Simulation summary

We ran r2SCAN+rVV10 on anti-Th3P4-type Nd4Sb3 and found that its colour CIELAB (L*) is 65, its colour CIELAB (a*) is 5, its colour CIELAB (b*) is -4 and its colour CIELAB (C*) is 7.
When BiGaTeO6 (P312) is calculated with DFT (r2SCAN), the highest phonon frequency is 724 cm-1, the highest longitudinal phonon frequency at gamma is 724 cm-1, the mean phonon frequency is 362 cm-1, the Debye temperature of the mean phonon frequency is 695 K, the widest phonon gap is 0 cm-1 and the zero point energy is 67.4 meV/atom.
When Cs2PuI4Cl2 (C2/m) is calculated with r2SCAN+rVV10, the electron density of states mass is 20 m_e, the effective density of conduction states at 300 K is 2.2e+21 per cm³, the distance to the next conduction band of its spin is 0.21 eV, the hole mass is 1.8 m_e, the hole density of states mass is 5.1 m_e and the effective density of valence states at 300 K is 2.9e+20 per cm³.
When CaLa2Se4 (Fd-3m) is calculated with r2SCAN+rVV10, the shear modulus is 10.5 GPa, the Young's modulus is 29.4 GPa, the Poisson ratio is 0.40, the density is 4.42 g/cm³, the hydrostatic bulk modulus is 46.8 GPa and the universal anisotropy index is 1.3.
When Sn(100) [I41/amd] deposited on TiSi(001) [Pnma], lattice match 2 is calculated with r2SCAN+rVV10, the work of separation is 1.62 J/m², the shortest distance across is 2.75 Å and the contact potential is 0.187 eV.
We ran DFT (r2SCAN) on PtAuIn4 (P4/mmm) and found that its mean Bader charge (Pt) is -1.35 e, its mean Bader charge (Au) is -1.15 e and its mean Bader charge (In) is 0.62 e.
When SrY5Te6 (C2/m) is calculated with r2SCAN+rVV10, the electrons per atom (filled shells, Y 4d) is 2.3, the electrons per atom (filled shells, Te 5s) is 1.6, the band centre from the Fermi level (filled shells, Te 5s) is -12.86 eV, the electrons per atom (filled shells, Te 5p) is 4.6 and the band centre from the Fermi level (filled shells, Te 5p) is -4.54 eV.
We ran DFT (r2SCAN) on Pm(SeO3)Cl (Pnma) (remark: 4f levels left out) and found that its energy above hull is 0.0 meV/atom and its density is 4.27 g/cm³.
When Hf2NiCu3AlGa (P3m1) (under 5 GPa pressure) is calculated with DFT (r2SCAN), the change in volume is -3.009 %.
We ran TASK on CaPbTeO6 (P312) (with the lattice vectors of SrPbTeO6) and found that its electron effective mass is 0.59 electron masses.
We ran DD-r2SCANH on BaHfSe3 (P-1) and found that its computed band gap is 1.11 eV.
When holes in Zn4P6N12Se (I-43m) is calculated with r2SCAN+SOC, the Seebeck coefficient at 900 K (doping 1e+18 per cm³) is 857 μV/K, the Seebeck coefficient at 900 K (doping 1e+19 per cm³) is 658 μV/K, the Seebeck coefficient at 900 K (doping 1e+20 per cm³) is 460 μV/K and the Seebeck coefficient at 900 K (doping 1e+21 per cm³) is 262 μV/K.
We ran DFT (r2SCAN) on EuMnSbF (P4/nmm) and found that its electron effective mass is 2.00 electron masses.
We ran DFT (r2SCAN) on Zr3RhPt2In2Al (Amm2) and found that its elastic constant (C11) is 168 GPa, its elastic constant (C12) is 116 GPa, its elastic constant (C13) is 131 GPa, its elastic constant (C22) is 244 GPa, its elastic constant (C23) is 103 GPa and its elastic constant (C33) is 240 GPa.
When La6BiSb2As3 (C2/m) is calculated with r2SCAN+rVV10, the resistivity times mean free path along worst axis is 241 ×10⁻¹⁶ Ω m².
We ran r2SCAN with HSE06 band edges on a Eu-on-Y substitution in Sr6Y2Ga4O15 (C2) and found that its emission width at 300 K (hole capture at charge -1) is 0.59 eV.
When MgIrPdAl (F-43m) is calculated with DFT (r2SCAN), the computed band gap is 0.00 eV.
When AlZrSbO6 (P42nm) is calculated with DFT (r2SCAN), the mean Bader basin volume (Al) is 3.3 Å³, the mean Bader basin volume (Zr) is 9.9 Å³, the mean Bader basin volume (Sb) is 8.9 Å³ and the mean Bader basin volume (O) is 13.0 Å³.
We ran DFT (r2SCAN) on Fe5ZnGa2 (I4/mmm) and found that its permittivity at 633 nm (ε1) is -5.0 and its permittivity at 633 nm (ε2) is 20.
When CsCeCuS3 (Cmcm) is calculated with r2SCAN+SOC (remark: The undoped crystal's own electrons and holes change the coefficient by 10 μV/K or more up to 10¹⁸ per cm³ at 600 K and up to 10¹⁹ at 900 K, and the second set's often at heavier doping and lower temperature too. Those values hang on the gap, and on giving electrons and holes the same relaxation time. r2SCAN usually makes a gap too narrow), the undoped conductivity over relaxation time (600 K) is 0.0099 ×10¹⁸ per Ω m s and the undoped conductivity over relaxation time (900 K) is 0.15 ×10¹⁸ per Ω m s.
When Tl2SeCl2F4 (I4/mmm) is calculated with DFT (r2SCAN), the energy above hull is 67 meV/atom, the cohesive energy is 2.91 eV/atom, the density is 5.63 g/cm³ and the formation energy with spin-orbit coupling is -1.440 eV/atom.
We ran DFT (r2SCAN) on CsCl-type LuPd (Pm-3m) and found that its nearest neighbours (Lu–Pd) is 2.96 Å.
We ran r2SCAN+rVV10 on Y2ScTe2 (P4/mbm) and found that its magnetic moment is 0.00 μB per atom.
We ran DFT (r2SCAN) on Sr3FeWMoO9 (P4mm) (wavelength: 555, thickness: 200) and found that its least plasma energy over polarisations is 0.00 eV, its ratio of the second-greatest to the greatest of the three principal plasma energies is 1, its width of the clear window above the lowest plasmon is 0.00 eV, its reflectance at 555 nm is 13 %, its plasmonic quality −ε1/ε2 at 555 nm is 0.00 and its lightness L* is 44.